1. Co₇Ni₂ [P3̄1m, #162]: MEAM (force field) volume of the conventional unit cell 99.24 Å³, number of atoms in the cell 9
2. Heusler ScPd₂Sn: r2SCAN volume of the conventional unit cell (16 atoms) 279.7 Å³, volume per atom 17.48 Å³
3. MgAg₃In [P2₁/c, #14]: r2SCAN volume of the conventional unit cell (20 atoms) 378.2 Å³, volume per atom 18.91 Å³
4. wurtzite GaP [P63mc]: PBE volume of the conventional unit cell (4 atoms) 83.34 Å³
5. SnCdS₂ [P6̄m2, #187]: rev-vdW-DF2 volume of the conventional unit cell (Z = 2) 242.0 Å³
6. CaTi₂O₅ [Pbam, #55]: r2SCAN+rVV10 volume of the conventional unit cell 373.8 Å³, number of atoms in the cell 32
7. ilmenite MgTiO₃: MACE-MPA-0 (machine-learned potential) volume of the conventional unit cell (hexagonal axes, 30 atoms) 319.1 Å³
8. Pd₃Cu₃Sn₂ [Pmmm, #47]: PET-OMat-S (machine-learned potential) volume of the conventional unit cell 123.7 Å³, number of atoms in the cell 8
9. K₅LiAs₂ [P6₃/mmc, #194]: r2SCAN+rVV10 volume of the conventional unit cell 546.6 Å³, number of atoms in the cell 16
10. Pb₂SSe [P4/nmm, #129]: r2SCAN+rVV10 volume of the conventional unit cell 221.0 Å³, number of atoms in the cell 8
11. PdTeBr₂ [P1̄, #2]: r2SCAN+rVV10 volume of the conventional unit cell (Z = 2) 214.6 Å³
12. Pd6CuAu2Zn3 [Cmmm]: HSE06 volume of the conventional unit cell (Z = 2) 355.6 Å³
13. NaHoIn6 [Fm-3m]: r2SCAN volume of the conventional unit cell (32 atoms) 791.4 Å³
14. TiZr₂Mo [Fm3̄m, #225]: OFR2 volume of the conventional unit cell 302.7 Å³, number of atoms in the cell 16, volume per atom 18.92 Å³
15. wolframite-type MgWO4 [P2/c]: r2SCAN0 volume of the conventional unit cell 128.6 Å³, number of formula units Z 2
16. SnMgO2 [P4mm]: r2SCAN+D3(BJ) volume of the conventional unit cell (4 atoms) 69.12 Å³
17. Hf₃SnO₈ [I4̄2m, #121]: SevenNet-l3i5 (machine-learned potential) volume of the conventional unit cell (24 atoms) 275.6 Å³, volume per atom 11.48 Å³
18. TiGeSi [Fdd2, #43]: PET-OMAD-S (machine-learned potential) volume of the conventional unit cell (Z = 8) 350.9 Å³, volume per atom 14.62 Å³
19. rhombohedral LaNiO₃: MS0 (remark: doubtful) volume of the conventional unit cell (hexagonal axes) 340.2 Å³, number of atoms in the cell 30, volume per atom 11.34 Å³
20. RhTc₂O₆ [P4₂/mnm, #136]: r2SCAN volume of the conventional unit cell 194.0 Å³, number of atoms in the cell 18
21. LaTi2NiPd [I4mm]: MS-B86bl volume of the conventional unit cell 194.6 Å³, number of formula units Z 2
22. Mo₃Ir [P6̄m2, #187]: PET-OMat-S (machine-learned potential) volume of the conventional unit cell (Z = 1) 62.28 Å³, volume per atom 15.57 Å³
23. TeAsI [P2₁/m, #11]: r2SCAN+D3(BJ) volume of the conventional unit cell 197.7 Å³, number of atoms in the cell 6
24. C₄H₁₂Br₄FeP [F4̄3m, #216]: HSE06+D3 volume of the conventional unit cell (Z = 4) 1383 Å³
25. Ru [Fm3̄m, #225]: LDA volume of the conventional unit cell (4 atoms) 52.30 Å³
26. Zr₃Pd₄P₃ [Pnma, #62]: r2SCAN volume of the conventional unit cell (40 atoms) 632.4 Å³, volume per atom 15.81 Å³
27. LiCrVO₄ [Imma, #74]: r2SCAN volume of the conventional unit cell (28 atoms) 278.3 Å³, volume per atom 9.940 Å³
28. Fe8CN [Fm-3m]: MACE-MPA-0 (machine-learned potential) volume of the conventional unit cell (Z = 4) 429.2 Å³
29. SrCu [P6₃/mmc, #194]: vdW-DF-cx volume of the conventional unit cell (8 atoms) 240.2 Å³
30. Fe₃PdNi₆ [P2₁/m, #11]: r2SCAN volume of the conventional unit cell 228.7 Å³, number of atoms in the cell 20
31. Th3P4-type Nd₃Te₄: PBEsol volume of the conventional unit cell 826.3 Å³, number of formula units Z 4
32. TaMo₄ [I4/m, #87]: LDA volume of the conventional unit cell 155.0 Å³, number of formula units Z 2